Computed values

Within r2SCAN+U, RbFePdF6 (space group F-43m) is found to have a total magnetic moment per formula unit of 3.00 μB.

AuAl2TiS5 (space group P21/m) was studied in r2SCAN+rVV10, where its total magnetic moment per formula unit equals 0.00 μB.

Na$_{2}$BaSn (space group Pmmn) was studied in r2SCAN meta-GGA, where its total magnetic moment per formula unit equals 0.00 μB.

SrLaNiTaO6 (space group Cm) was studied in r2SCAN+U, where its total magnetic moment per formula unit equals 0.4 μB.

YSn$_{4}$Ta$_{3}$O$_{13}$ (space group P1) was studied in r2SCAN meta-GGA, where its total magnetic moment per formula unit equals 0.00 μB.

LiCaP (space group Pnma) was studied in r2SCAN+rVV10, where its total magnetic moment per formula unit equals 0.00 μB.

Within r2SCAN meta-GGA, Ti8Si (space group C2/c) is found to have a total magnetic moment per formula unit of 0.00 μB.

Na2Cu2TeO6 (space group C2/m) was studied in PBEsol+U, where its total magnetic moment per formula unit equals 0.00 μB.

Within DFT (PBE), NaLi(BF$_{4}$)$_{2}$ (space group F$\bar{4}$3m) is found to have a total magnetic moment per formula unit of 0.00 μB.

Within DFT-LDA, FePtNi$_{2}$Si$_{5}$ (space group Imm2) is found to have a total magnetic moment per formula unit of 0.00 μB.

SrMg$_{6}$Si$_{2}$ (space group P4/mmm) was studied in r2SCAN meta-GGA, where its total magnetic moment per formula unit equals 0.00 μB.

Within DFT-LDA, VAgCd2 (space group P4/mmm) is found to have a total magnetic moment per formula unit of 0.00 μB.